DFT results

DFT-r2SCAN predicts that monoclinic La3O2(O2)3 (Cm) (remark: the magnetic order is undecided) has a net magnetic moment of 1.00 μB per formula unit.

PW91 gives tetragonal Ba2RuTaO6 (P4/mmm) (remark: another spin order may be lower) a magnetic moment of 1.02 μB/formula unit.

PBEsol+SOC predicts that cubic SmAuO3 (Pm-3m) (remark: another spin order may be lower) has a magnetic moment per formula unit of 5.44 μB.

DFT-r2SCAN gives ScIr6SnB (F-43m) a total magnetic moment of 0.00 μB per formula unit.

DFT-HSE06 predicts that tetragonal YCr2GeSi (I4mm) (remark: not the ground state) has a total spin moment per formula unit of 6.83 μB.

r2SCAN+rVV10 gives monoclinic AgInO(AsO4) (C2/c) a magnetic moment per formula unit of 0.00 μB.

DFT-r2SCAN gives tetragonal YScV2Ge2 (I4mm) a net magnetic moment of 0.00 μB per formula unit.

DFT-r2SCAN predicts that tetragonal Ru4SnB2 (I4/mcm) has a total spin moment per formula unit of 0.00 μB.

DFT-r2SCAN gives rhombohedral CaLa3C6 (R3c) a total magnetic moment per formula unit of 0.00 Bohr magnetons.

LAK predicts that hexagonal SbVAs2Cl2 (P-6m2) (remark: another spin order may be lower) has a total spin moment of 0.74 μB/formula unit.

DFT-r2SCAN gives orthorhombic FeSb3O7 (C2221) a magnetic moment per formula unit of 0.00 μB.

DFT-r2SCAN predicts that monoclinic Li3GaGeO5 (C2/m) has a total magnetic moment of 0.00 μB per formula unit.

vdW-DF-cx predicts that tetragonal ThNI (P4/nmm) has a total magnetic moment of 0.00 μB/formula unit.

DFT-HSE06 predicts that pyrite-type OsS2 has a total magnetic moment of 0.00 μB per formula unit.

DFT-r2SCAN gives monoclinic FeCo4Pd (Cm) (remark: another spin order may be lower) a magnetic moment per formula unit of 10.23 μB.

DFT-r2SCAN gives tetragonal Th3Mo2Os5 (P4/mmm) a magnetic moment of 0.00 μB per formula unit.